First-principles data

DFT-r2SCAN gives monoclinic Pt1 Si2 Sr2 (C2/m, monoclinic) a real dielectric function ε1(633 nm) of 3.3 and an optical dielectric constant (imaginary part, 633 nm) of 8.2. DFT-r2SCAN predicts that orthorhombic Re1 Ti1 W1 (Cmcm, orthorhombic) has a real dielectric function ε1(633 nm) of 7.7 and an optical dielectric constant (imaginary part, 633 nm) of 32.